1. Rb2HgF4 (space group I4/mmm): r²SCAN conventional cell volume (Z = 2) 288.7 Å³
2. TiNi₅Sb (space group P4/mmm): r²SCAN conventional cell volume 92.76 Å³, number of atoms in the cell 7
3. LiBiTi₂O₆ (space group P4/mmm): SevenNet-l3i5 (machine-learned potential) conventional cell volume (10 atoms) 117.5 Å³
4. TlGaSeTe (space group P3m1): PET-OMAD-S+D3(BJ) (machine-learned potential) conventional cell volume (Z = 2) 223.1 Å³
5. Ti₈FeRh₃ (space group P4/mmm): r²SCAN conventional cell volume (12 atoms) 179.5 Å³, volume per atom 14.96 Å³
6. 1T-platinum(IV) sulfide (space group P3̄m1): LDA conventional cell volume 49.71 Å³, number of atoms in the cell 3
7. Y₁₂Co₆Al (space group Im3̄): r²SCAN conventional cell volume (38 atoms) 916.6 Å³, volume per atom 24.12 Å³
8. CdHgZn₃S₅ (space group Imm2): LDA conventional cell volume 417.6 Å³, number of atoms in the cell 20
9. LiBi3O4At2 (space group Amm2): PET-MAD-S 1.6+D3(BJ) (machine-learned potential) conventional cell volume 427.8 Å³, number of formula units Z 2, volume per atom 21.39 Å³
10. In₄P₂NSb (space group R3m): GGA-PBEsol conventional cell volume (hexagonal axes, 24 atoms) 593.8 Å³
11. Sc₆InGaAl₄N₁₂ (space group Cm): r²SCAN conventional cell volume (Z = 2) 619.7 Å³
12. U3Si (space group I4/mcm): r²SCAN conventional cell volume 302.8 Å³, number of atoms in the cell 16